amorphous 62.6SnO₂–25.7SiO₂–11.7In₂O₃ (mol%) | r2SCAN+rVV10 (remark: a learned potential made the glass) | mass density (ρ) 5.68 g/cm^3
film of a-Si₀.₅Y₀.₅O₁.₀₇N₀.₄₆ on 4H-SiC | r2SCAN with hybrid band edges (remark: a learned potential made the glass) | ΔE_v (barrier for holes from 4H-SiC into Si₀.₅Y₀.₅O₁.₀₇N₀.₄₆) 0.651 eV
HoReB4 [Pbam] | r²SCAN | average imaginary part of the interband relative permittivity (800–2500 nm) 20
BaNb₂O₆Sr [Fm3̄m] | r²SCAN | lowest zone-center optical phonon frequency (negative if imaginary) 89.90 cm^-1
Bi₂CuKS₄ [Cmc2₁], Ba(K) defect, in the growth that favours it most | r2SCAN with HSE06 band edges | formation energy E_f of the defect with charge +1 for a Fermi level at the top of the valence band -0.81 eV | formation energy E_f of the defect with charge 0 for a Fermi level at the top of the valence band 0.69 eV
Au₂La₃Rh₇ [R3̄m] | r²SCAN | K_0 152 GPa
Nb6V2W [P-1] | r²SCAN | plasma frequency 3.95 eV | v_F,rms 3.33 ×10⁵ m/s | bulk resistivity × electron mean free path 11.7 ×10⁻¹⁶ Ω m² | lowest plasma frequency ω_p 3.61 eV | maximum plasma frequency 4.36 eV | ρλ product along the best axis 9.52 ×10⁻¹⁶ Ω m²
ErSi [Cmcm] | r²SCAN | energy below which phonons contribute half of the electrical resistivity at 77 K 13 meV
BaCaGa₄Pt₂ [Amm2] | r²SCAN | computed E_g (with SOC) 0.00 eV
Cs3Rb4KF8 [R-3m] | r²SCAN | CBM effective mass 0.47 m_e
Cu₄In₆Y [I4̄2m] | r²SCAN | elastic constant C11 140 GPa | elastic constant C12 41.6 GPa | elastic constant C13 48.2 GPa | elastic constant C33 154 GPa | elastic constant C44 25.6 GPa | elastic constant C66 30.9 GPa
Ag3Sb4Te8 [C2/m] | r2SCAN+rVV10 | formation enthalpy -0.07 eV/atom
Ca2W3O8 [Cm], electrons | HSE06 + SOC | S (900 K, doping 1e+18 cm⁻³) -812 μV K⁻¹ | S (900 K, doping 1e+19 cm⁻³) -614 μV K⁻¹ | S (900 K, doping 1e+20 cm⁻³) -415 μV K⁻¹ | S (900 K, doping 1e+21 cm⁻³) -212 μV K⁻¹
Br₃HgLi [Cmc2₁] | r2SCAN+rVV10 | energy above hull (E_hull) 27 meV/atom | E_coh 2.35 eV/atom | calculated density 5.45 g/cm^3 | SOC-corrected formation energy -0.990 eV/atom
AuMg₃Pt₂Sc₃ [P6̄2m] | r²SCAN | per-atom electron population of the occupied Sc(3d) states 1.9 | Sc 3d-band center vs. E_F (occupied states) -2.06 eV | per-atom electron population of the occupied Pt(5d) states 9.2 | Pt 5d-band center vs. E_F (occupied states) -3.64 eV | per-atom electron population of the occupied Au(5d) states 9.7 | Au 5d-band center vs. E_F (occupied states) -5.60 eV
NaCl-type indium(II) selenide, +3% uniaxial strain along [001], other dimensions held | PBEsol | DOS near E_F (about ±0.2 eV) 0.460 states/eV per atom | ⟨v_F⟩ 8.873 10⁵ m/s | strain-induced change in total energy 4.854 meV/atom | σ (uniaxial, tension positive) 1.843 GPa